Computed values

Q: What does a device simulation on DFT inputs give for Zn2MgO3 (space group R3m, #160) (thickness: 300, lifetime: 1)?
A: The long-wavelength cutoff at 50% of peak response is 286 nm.